Calculated properties

[DD-RSH-CAM] orthorhombic SrSnO₃ (#62), Li atom occupying a Sr lattice site (LiSr): donor level (+1/0) above E_v = 1.53 eV, donor level (+1/0) below E_c = 3.32 eV, acceptor level (0/-1) above E_v = 1.65 eV, acceptor level (0/-1) below E_c = 3.20 eV
[optB88-vdW] PbSe₂ (#140), -0.75% axial strain in the [100] direction: softest optical mode frequency at q = 0 (negative if unstable) = -30.04 cm-1
[r2SCAN+rVV10 shifted to the HSE06 gap] RbCuMgCl6 (C2): direct absorption onset at α = 10 μm⁻¹ = 1.61 eV, η_max of an ideal 0.5 μm thick solar cell (direct transitions only) = 27.1 %
[r²SCAN] Ti₂AlN (#160), (101̄1) facet, Al termination above Ti and, on the other side, N termination above Ti: surface energy γ̄ (mean of top and bottom surfaces) = 2.44 J m-2, directionally averaged mean tensile surface stress f = 0.4 N/m
[r2SCAN+U and HSE06] MnTi(BO₃)₂ (#148): strongest IR peak position = 1205 cm-1, band strength A of the most intense IR absorption = 6805 km/mol, total infrared intensity = 13211 km/mol, frequency of the highest polar LO mode = 1397 cm-1
[WC] BaPbSn₂F₈ (#44): electron effective mass = 1.25 m0
[r²SCAN] TiV₂S₄ (#12): elastic constant C44 = 62.9 GPa, elastic constant C55 = 61.5 GPa, elastic constant C66 = 59.1 GPa, elastic constant C15 = -8.4 GPa, elastic constant C25 = 21.8 GPa, elastic constant C35 = 25.7 GPa
[the study of doping limits (r2SCAN+rVV10, against HSE06's band edges)] Cu₂Ga₂Te₃Se (#5): n-type doping limit below the CBM = 0.69 eV, p-type Fermi level limit above E_v = -0.35 eV
[r²SCAN] Y₂TiTaSi₂ (#115): density of states at the Fermi energy = 0.55 per eV per atom
[r2SCAN+U] RbTi4O8 (Cm): first-neighbor distance r(Ti–O) = 1.85 Å, first-neighbor distance r(Rb–O) = 2.97 Å
[r²SCAN] NbV₄B₆ (#65): elastic constant C44 = 229 GPa, elastic constant C55 = 289 GPa, elastic constant C66 = 224 GPa
[r2SCAN+U] NiZrTeO₆ (#163), 300 K: median mean free path of heat-carrying phonons = 22 nm, median group velocity of heat-carrying phonons = 3.1 km s⁻¹, τ_median of heat-conducting phonons = 6.5 ps
[r²SCAN] Mg₂Pb₅S₅Se₂ (#8): lattice parameter a = 18.13 Å, unit-cell parameter b = 4.087 Å, lattice parameter c = 10.07 Å, crystallographic density D_x = 6.683 g/cm^3, ⟨d_NN⟩ = 2.758 Å, lattice parameter β (conventional cell) = 110.9 degrees
[r²SCAN] ScWN₃ (#11): hull distance = 28 meV/atom, cohesive energy E_c = 6.40 eV per atom, crystallographic density D_x = 6.65 g/cm^3, heat of formation with spin-orbit effects included = -1.115 eV per atom
[r2SCAN shifted to the HSE06 gap] Eu(ClO₄)₃ (#176): long-wavelength limit of the optical refractive index n_∞ = 1.80, clamped-ion dielectric permittivity ε(∞) = 3.24, refractive index at 589 nm = 2.55, birefringence in the long-wavelength limit = 0.124, birefringence at a wavelength of 589 nm = 0.992, direct absorption onset at α = 1 μm⁻¹ = 2.09 eV
[r2SCAN+U] Ag₃PuF₈ (#12): ρλ product along the least favorable axis = 383 ×10⁻¹⁶ Ω m², transport spin polarization = 100 %